| Formula | Symmetry | Method | Mean linear thermal expansion at 300 K by r2SCAN [10⁻⁶/K] | Mean linear thermal expansion from 300 to 1000 K by r2SCAN [10⁻⁶/K] | Mean Grüneisen parameter at 300 K by r2SCAN | Thermal pressure coefficient at 300 K by r2SCAN [MPa/K] |
|---|---|---|---|---|---|---|
| Mn7Ni4Al5 | P-43m | r²SCAN, quasi-harmonic to first order | 15.0 | 15.8 | 1.77 | 5.23 |